{"formula": "P4/mmm BaNb7O9(001) on I41/amd Mo2N(001)", "xc": "r2SCAN+rVV10", "work of separation [J/m²]": 3.05, "shortest distance across [Å]": 2.10, "contact potential [eV]": -0.590}
{"formula": "TaB2(10-12) [P6/mmm]/Mo(100) [Im-3m] junction", "xc": "r2SCAN+rVV10", "work of separation [J/m²]": 5.77, "shortest distance across [Å]": 2.33, "contact potential [eV]": 0.207}
{"formula": "BaSi2O5(100) [Pnma]/BaS3(101) [P-421m] junction", "xc": "r2SCAN+rVV10", "work of separation [J/m²]": 0.58, "shortest distance across [Å]": 2.62, "interface dipole [eV]": -0.79}
{"formula": "In(101)/NiSi(111)", "xc": "r2SCAN+rVV10", "work of separation [J/m²]": 1.84, "work of adhesion (at most twice the metal's surface energy) [J/m²]": 1.03, "contact angle [degrees]": 0, "spacing [Å]": 1.69}
{"formula": "P21/c LaTaO4(100) on I-42d CuGaSe2(110)", "xc": "r2SCAN+rVV10", "work of separation [J/m²]": 0.78, "shortest distance across [Å]": 1.92, "interface dipole [eV]": -1.61}
{"formula": "TaSb2(10-1) [C2/m]/Rb2ZnCl4(001) [Pnma] junction", "xc": "r2SCAN+rVV10", "remark": "this method failed a lab check: work of separation", "work of separation [J/m²]": 0.22}
{"formula": "Pm-3m TaIr3(111) on Ibam SiS2(100)", "xc": "r2SCAN+rVV10", "remark": "this method failed a lab check: work of separation", "work of separation [J/m²]": 1.84}
{"formula": "Ta2Te3(20-1) [C2/m]/AlGa3N4(010) [Cm] [wurtzite (11-20)] junction", "xc": "r2SCAN+rVV10", "remark": "this method failed a lab check: work of separation", "work of separation [J/m²]": 0.35}
{"formula": "ScAl3(111) [Pm-3m]/Au(111) [Fm-3m] junction", "xc": "r2SCAN+rVV10", "work of separation [J/m²]": 3.05, "shortest distance across [Å]": 2.63, "contact potential [eV]": -0.812}
{"formula": "RbLuSe2(0001) [R-3m]/Ba2HfS4(001) [I4/mmm] junction", "xc": "r2SCAN+rVV10", "work of separation [J/m²]": 0.230, "shortest distance across [Å]": 3.39, "interface dipole [eV]": -1.49}
{"formula": "Al2O3(100) [C2/m]/InSe(0001) [R3m] junction", "xc": "r2SCAN+rVV10", "work of separation [J/m²]": 0.26, "shortest distance across [Å]": 3.18, "interface dipole [eV]": 0.05}
{"formula": "KCl(100) [Fm-3m]/Sc2O3(100) [Ia-3] junction", "xc": "r2SCAN+rVV10", "work of separation [J/m²]": 0.942, "shortest distance across [Å]": 2.47, "interface dipole [eV]": 0.149}
{"formula": "CaAgP(10-10) [P-62m]/CdS(111)A [F-43m] junction", "xc": "r2SCAN+rVV10", "work of separation [J/m²]": 1.31, "shortest distance across [Å]": 2.68, "interface dipole [eV]": -1.36}
{"formula": "Sr3SiO5(101) [P4/ncc]/Ca4Bi2O(001) [I4/mmm] junction", "xc": "r2SCAN+rVV10", "work of separation [J/m²]": 1.06, "shortest distance across [Å]": 2.14, "interface dipole [eV]": -1.14}
{"formula": "Nb3Sn(100) [Pm-3n]/W(100) [Pm-3n] junction", "xc": "r2SCAN+rVV10", "work of separation [J/m²]": 6.56, "shortest distance across [Å]": 2.53, "contact potential [eV]": -1.57}
{"formula": "RuAl2(001) [Fddd]/SrMg2As2(10-11) [P-3m1] junction", "xc": "r2SCAN+rVV10", "work of separation [J/m²]": 1.17, "shortest distance across [Å]": 2.65, "interface dipole [eV]": 2.22}